Calculated properties

At the SCAN level, InAlSb$_{2}$ (indium aluminum antimonide) [No. 156] shows a volume of the conventional unit cell of 126.3 Å³ and a number of atoms in the cell of 4.